According to r2SCAN, the (100) surface of SrAg2GeSe4 (space group I-4) has a surface energy of 0.3 J m-2.